{"formula": "potassium gold phosphide K5AuP2", "sg": "P6_3/mmc, No. 194", "case": "(10-11) slab, K termination above K, K and KP", "xc": "r²SCAN+rVV10", "surface energy [J/m2]": 0.37}
{"formula": "Ruddlesden-Popper Ba3Zr2S7", "sg": "I4/mmm, No. 139", "case": "(001) slab", "xc": "r²SCAN", "surface energy [J/m2]": 0.37}
{"formula": "platinum gold sulfide Pt31AuS32", "sg": "Immm, No. 71", "case": "(110) slab", "xc": "r²SCAN", "surface energy [J/m2]": 1.07}
{"formula": "AgNi(SO4)2", "sg": "P-1, No. 2", "case": "(010) slab, O (out of SO) termination above S (out of SO) and O", "xc": "r²SCAN", "surface energy [J/m2]": 0.49}
{"formula": "Ti4AlSiN2", "sg": "P-6m2, No. 187", "case": "(11-20) slab, 7.4 Å film", "xc": "PBEsol", "surface energy [J/m2]": 2.44}
{"formula": "KAsF6 (potassium hexafluoroarsenate(V))", "sg": "C2/m, No. 12", "case": "(001) slab, 4.2 Å film", "xc": "HSE06", "surface energy [J/m2]": 0.04}
{"formula": "U-Pd-Al compound UPd2Al3", "sg": "P6/mmm, No. 191", "case": "(21-30) slab", "xc": "r²SCAN", "surface energy [J/m2]": 1.66}
{"formula": "Sc-Ta-Mn-Co compound ScTaMnCo3", "sg": "R3m, No. 160", "case": "(01-15) slab", "xc": "r²SCAN", "surface energy [J/m2]": 2.27}
{"formula": "aluminum vanadium oxide Al3VO6", "sg": "Pc, No. 7", "case": "(10-1) slab", "xc": "r²SCAN+U", "surface energy [J/m2]": 1.71}
{"formula": "In2PSb", "sg": "Cm, No. 8", "case": "(010) slab, 8.8 Å film", "xc": "HSE06", "surface energy [J/m2]": 0.47}
{"formula": "Sb2OS2 (antimony oxysulfide)", "sg": "Cmc2_1, No. 36", "case": "(100) slab, 3.9 Å film", "xc": "WC", "surface energy [J/m2]": 0.29}
{"formula": "Cd2TeS", "sg": "Cm", "case": "(40-1) surface", "xc": "r²SCAN+rVV10", "surface energy [J/m2]": 0.50}
{"formula": "Mo-Al compound MoAl2", "sg": "Cmcm, No. 63", "case": "(001) slab, 9.2 Å film", "xc": "LDA", "remark": "doubtful: it includes the strain energy of another functional's geometry", "surface energy [J/m2]": 2.49}
{"formula": "Pd-Cu-Cd-In compound PdCu4Cd4In", "sg": "R3m, No. 160", "case": "(0001) slab", "xc": "r²SCAN", "surface energy [J/m2]": 1.08}
{"formula": "Ag8MnSn3Te4S8", "sg": "Fmm2", "case": "(011) surface", "xc": "r²SCAN+rVV10", "surface energy [J/m2]": 0.40}
{"formula": "magnesium mercury cadmium selenide MgHgCd2Se4", "sg": "I-42m, No. 121", "case": "(101) slab", "xc": "r²SCAN", "surface energy [J/m2]": 0.48}
{"formula": "strontium indium ruthenium oxide Sr2InRuO6", "sg": "C2/m, No. 12", "case": "(110) slab", "xc": "r²SCAN", "surface energy [J/m2]": 1.46}
{"formula": "LaPt2Sn2", "sg": "P21/m", "case": "(100) surface, ending in Sn over PtSn", "xc": "r²SCAN", "surface energy [J/m2]": 0.95}
{"formula": "matlockite-type BaFI", "sg": "P4/nmm, No. 129", "case": "(100) slab, 11.5 Å film", "xc": "PBEsol", "surface energy [J/m2]": 0.37}
{"formula": "CsDyBi2Se5", "sg": "Pnma", "case": "(001) surface", "xc": "r²SCAN+rVV10", "surface energy [J/m2]": 0.35}
{"formula": "tantalum boride Ta3B2", "sg": "P4/mbm, No. 127", "case": "(001) slab", "xc": "r²SCAN", "surface energy [J/m2]": 3.84}
{"formula": "calcium lanthanum selenide CaLaSe2", "sg": "I4_1/amd, No. 141", "case": "(001) slab, 17.8 Å film", "xc": "r²SCAN", "surface energy [J/m2]": 0.50}
{"formula": "Ni21Ge2B6", "sg": "Fm-3m, No. 225", "case": "(111) slab", "xc": "r²SCAN", "surface energy [J/m2]": 2.15}
{"formula": "Au9Ti24N16", "sg": "Cm", "case": "(001) surface", "xc": "r²SCAN", "surface energy [J/m2]": 1.07}